{"compound": "PrAlGe", "space_group": "I4₁md", "method": "r2SCAN meta-GGA", "solar absorptivity of the opaque material [%]": 46, "visible light transmission (VLT) through a 10 nm film [%]": 26, "bandwidth of hyperbolic dispersion [eV]": 0.00, "average imaginary part of the interband relative permittivity (800–2500 nm)": 42}